DFT results

Br6Mg2Zr in P21/m
functional: r2SCAN+rVV10
volume of the unit cell: 472.7 Å³
number of atoms in the cell: 18

AlB2Cr2 MAB phase
functional: r2SCAN
volume of the unit cell (Z = 2): 93.14 Å³